Simulation summary

Mg3MoN4 (Pmn21), interstitial N, in equilibrium with the phases into which the crystal would decompose by r²SCAN with HSE06 band edges (remark: further charges may be stable) -> E_form (EF at midgap) 3.70 eV
CuNi4O5 (C2/m, No. 12) by r²SCAN+U -> ΔHf -1.11 eV per atom